Pd3Bi2Sb2 (C2/m) | r²SCAN | reflectance (450 nm): 60 % | reflectance (550 nm): 67 % | reflectance (633 nm): 68 % | reflectance (650 nm): 68 %
Rb4TlBr6 (P4/mnc) | r²SCAN+rVV10 | reflectance (450 nm): 7 % | reflectance (550 nm): 11 % | reflectance (633 nm): 24 % | reflectance (650 nm): 24 %